Computed values

We ran r2SCAN on RhPd2Zn3 (space group P4/mmm, no. 123) and found that its elastic constant (C11) is 208 GPa, its elastic constant (C12) is 167 GPa, its elastic constant (C13) is 140 GPa, its elastic constant (C33) is 239 GPa, its elastic constant (C44) is 91.2 GPa and its elastic constant (C66) is 99.0 GPa.

When monoclinic sodium hexafluoroferrate(III) is calculated with r2SCAN+U, the elastic constant (C11) is 85.3 GPa, the elastic constant (C12) is 40.4 GPa, the elastic constant (C13) is 28.9 GPa, the elastic constant (C22) is 106 GPa, the elastic constant (C23) is 31.6 GPa and the elastic constant (C33) is 87.2 GPa.